First-principles data

RhFe15 (Pm-3m, No. 221)
functional: r2SCAN
mean Bader effective charge QB of Fe: 0.06 e
mean Bader effective charge QB of Rh: -0.87 e

GaIr2Ta(100) surface (I4/mmm, No. 139), t_film = 4.0 Å
functional: r2SCAN
calculated energy gap: 0.00 eV